According to r2SCAN+rVV10 with HSE06 band edges, monolayer MoSi2N4 on Ag(111) (remark: this method failed a lab check: a barrier's change between two contacts, against spectra) has a Schottky barrier Φn of 0.0878 eV and a Schottky barrier Φp of 2.29 eV. According to r2SCAN+rVV10 with HSE06 band edges, P-3m1 Ta2C(01-11) on Fm-3m CaSe(100) (remark: this method failed a lab check: a barrier's change between two metals on one substrate) has a Schottky barrier Φn of 0.37 eV and a Schottky barrier Φp of 2.48 eV. At the r2SCAN with HSE06 band edges level, ErSi on Si(111), with segregated Zn (remark: this method failed its lab check; 4f levels left out) shows a Schottky barrier Φn of 0.44 eV and a Schottky barrier Φp of 0.68 eV. At the r2SCAN+rVV10 with HSE06 band edges level, a rhombohedral Ti5Al2C3(0001)/hexagonal AlN(0001)A Schottky contact (remark: this method failed a lab check: a barrier's change between two metals on one substrate) shows a Schottky barrier Φn of 2.91 eV and a Schottky barrier Φp of 2.74 eV. At the HSE06 level, Al/Si junction, Al(001) on Si(001), with substitutional As on the Si site at the interface (1.69·10¹⁴ at./cm²) (remark: a lone dopant may differ; an idealized interface; the same calculation in r2SCAN failed its lab check) shows a ΦBn of 0.73 eV and a p-type Schottky barrier height of 0.42 eV. According to r2SCAN+rVV10 with HSE06 band edges, a tetragonal Ta2Se(001)/orthorhombic Ag2O3(010) Schottky contact (remark: this method failed a lab check: a barrier's change between two metals on one substrate) has a Schottky barrier Φn of 0.20 eV and a Schottky barrier Φp of 1.50 eV. According to r2SCAN+rVV10 with HSE06 band edges, a β-Mo2N(001)/pyrite-type RuSe2(100) Schottky contact (remark: this method failed a lab check: a barrier's change between two metals on one substrate) has a Schottky barrier Φn of 0.0594 eV and a Schottky barrier Φp of 1.17 eV. According to r2SCAN+rVV10 with HSE06 band edges, a WC-type ZrTe(11-20)/cubic GaP(111)B Schottky contact (remark: this method failed a lab check: a barrier's change between two metals on one substrate) has a Schottky barrier Φn of 1.33 eV and a Schottky barrier Φp of 0.88 eV. According to r2SCAN with HSE06 band edges, GaN(000-1) with a PdGa5 overlayer (remark: this method failed its lab check) has a Schottky barrier Φn of 1.19 eV and a Schottky barrier Φp of 1.96 eV. According to r2SCAN+rVV10 with HSE06 band edges, a hexagonal MoC(10-10)/cubic ZnSe(100) Schottky contact (remark: this method failed a lab check: a barrier's change between two metals on one substrate) has a Schottky barrier Φn of 0.82 eV and a Schottky barrier Φp of 1.53 eV. At the r2SCAN+rVV10 with HSE06 band edges level, the LaGaO3(120) (orthorhombic perovskite structure)–Al(111) interface shows a Schottky barrier Φn of 2.15 eV. According to HSE06, Al_Si substitutional impurity at the Ti5Si3(10-11)∥Si(001) interface (1.69·10¹⁴ at./cm²) (remark: another sort of site lies lower; a nearly equal site gives another shift; an idealized interface; the same calculation in r2SCAN failed its lab check) has a ΦBn of 0.66 eV and a p-type Schottky barrier height of 0.49 eV. At the r2SCAN with HSE06 band edges level, Si(111) with a Ti5Si3 overlayer, with In segregated at the interface (remark: this method failed its lab check) shows a Schottky barrier Φn of 0.35 eV and a Schottky barrier Φp of 0.77 eV. At the r2SCAN+rVV10 with HSE06 band edges level, a cubic LaSb(100)/fluorite CaF2(111) Schottky contact (remark: this method failed a lab check: a barrier's change between two metals on one substrate) shows a Schottky barrier Φn of 2.88 eV and a Schottky barrier Φp of 6.62 eV. At the r²SCAN level, Er in place of Ti at the interface of C49-TiSi2(010) on Si0.5Ge0.5(001) (1.62×10¹⁴ per cm²) (remark: an idealized interface; this method failed its lab check) shows a ΦBn of 0.32 eV and a p-type Schottky barrier height of 0.27 eV. According to r2SCAN with hybrid band edges, BeO in contact with 4H-SiC (remark: a learned potential made the glass; this method failed a lab check: barrier for electrons) has a conduction band offset (insulator relative to the semiconductor) of 2.53 eV. According to HSE06, Pd(001)/GaN(0001) interface with In on the Ga site (1.42·10¹⁴ at./cm²) (remark: the cell has a built-in field; an idealized interface; the same calculation in r2SCAN failed its lab check on Si and Ge) has a ΦBn of 1.94 eV and a p-type Schottky barrier height of 1.25 eV. According to r2SCAN+rVV10 with HSE06 band edges, a cubic PtSn2(111)/monoclinic Y2SiO5(11-1) Schottky contact (remark: this method failed a lab check: a barrier's change between two metals on one substrate) has a Schottky barrier Φn of 2.41 eV and a Schottky barrier Φp of 4.15 eV. At the r2SCAN with HSE06 band edges level, diamond(110) with a NiAs overlayer (remark: this method failed its lab check) shows a Schottky barrier Φn of 3.89 eV and a Schottky barrier Φp of 1.41 eV. At the r2SCAN with HSE06 band edges level, CdZnTe2(001) with a ScSi overlayer (remark: this method failed a lab check: a barrier's change between two contacts on one III–V crystal; this method failed a lab check: a barrier's change between two nitrides or other such compounds on Si or Ge) shows a Schottky barrier Φn of 0.59 eV and a Schottky barrier Φp of 0.89 eV. At the r2SCAN+rVV10 with HSE06 band edges level, Fm-3m Au(110) on Fdd2 Ba3P4(110) (remark: this method failed a lab check: a barrier's change between two metals on one substrate) shows a Schottky barrier Φn of 0.437 eV and a Schottky barrier Φp of 0.634 eV. According to r2SCAN+rVV10 with HSE06 band edges, an orthorhombic Mo2C(101)/tetragonal HfO2(101) Schottky contact (remark: this method failed a lab check: a barrier's change between two metals on one substrate) has a Schottky barrier Φn of 2.61 eV and a Schottky barrier Φp of 3.69 eV. According to r2SCAN+rVV10 with HSE06 band edges, a fcc Al(110)/orthorhombic Sr3Sn2O7(100) Schottky contact, coincidence cell 2 (remark: this method failed a lab check: a barrier's change between two metals on one substrate) has a Schottky barrier Φn of -0.209 eV and a Schottky barrier Φp of 4.34 eV. At the r2SCAN+rVV10 with HSE06 band edges level, a bcc Ta(100)/trigonal SrMg2Bi2(10-11) Schottky contact, coincidence cell 3 (remark: this method failed a lab check: a barrier's change between two metals on one substrate) shows a Schottky barrier Φn of 0.0334 eV. According to r2SCAN+rVV10 with HSE06 band edges, a rock-salt InTe(111)/cubic GaP(110) Schottky contact (remark: this method failed a lab check: a barrier's change between two metals on one substrate) has a Schottky barrier Φn of 1.12 eV and a Schottky barrier Φp of 1.09 eV. At the r2SCAN with HSE06 band edges level, AlP(110) with a NiGe overlayer (remark: this method failed a lab check: a barrier's change between two contacts on one III–V crystal; this method failed a lab check: a barrier's change between two nitrides or other such compounds on Si or Ge) shows a Schottky barrier Φn of 0.83 eV and a Schottky barrier Φp of 1.43 eV. At the r2SCAN+rVV10 with HSE06 band edges level, a hexagonal Ti(0001)/monoclinic HfZrO4(102) [ferroelectric hafnia (210)] Schottky contact (remark: this method failed a lab check: a barrier's change between two metals on one substrate) shows a Schottky barrier Φn of 0.933 eV and a Schottky barrier Φp of 4.79 eV. At the r2SCAN with HSE06 band edges level, Si(111) with a PdCoO2 overlayer (remark: this method failed a lab check: a barrier's change between two nitrides or other such compounds on Si or Ge) shows a Schottky barrier Φn of 0.207 eV and a Schottky barrier Φp of 0.912 eV. At the r2SCAN with HSE06 band edges level, diamond(100) with a Nb3Rh overlayer (remark: this method failed its lab check) shows a Schottky barrier Φn of 3.78 eV and a Schottky barrier Φp of 1.52 eV. At the r2SCAN+rVV10 with HSE06 band edges level, a hexagonal Dy(0001)/trigonal SrMg2Sb2(0001) Schottky contact, coincidence cell 2 (remark: this method failed a lab check: a barrier's change between two metals on one substrate; 4f levels left out) shows a Schottky barrier Φn of 0.00953 eV and a Schottky barrier Φp of 1.29 eV. At the r2SCAN+rVV10 with HSE06 band edges level, a tetragonal CuMnAs(100)/cubic ZrO2(111) Schottky contact (remark: this method failed a lab check: a barrier's change between two metals on one substrate) shows a Schottky barrier Φn of 1.49 eV and a Schottky barrier Φp of 3.50 eV. At the r2SCAN+rVV10 with HSE06 band edges level, the MgF2(100) (rutile structure)–V(110) interface shows a Schottky barrier Φn of 2.56 eV.